With MACE-MPA-0 (machine-learned potential), we obtain for In2BNP2 in Cm (-0.75% uniaxial strain along [001]) a wavenumber of the lowest-lying optical phonon at the Brillouin zone centre (negative if imaginary) of 67.95 cm-1.

Calculations on Sc<sub>5</sub>AlN<sub>6</sub> in P2/m, no. 10 with DFT-PBEsol yield a wavenumber of the lowest-lying optical phonon at the Brillouin zone centre (negative if imaginary) of 177.6 cm-1.

With MACE-MPA-0 (machine-learned potential), we obtain for ZnMoO<sub>4</sub> in P2/c, no. 13 a wavenumber of the lowest-lying optical phonon at the Brillouin zone centre (negative if imaginary) of 78.73 cm-1.

With DFT (r2SCAN), we obtain for Ge<sub>3</sub>Si<sub>2</sub> in R-3m, no. 166 (+4.5% biaxial strain parallel to (0001), zero out-of-plane strain) a wavenumber of the lowest-lying optical phonon at the Brillouin zone centre (negative if imaginary) of 55.65 cm-1.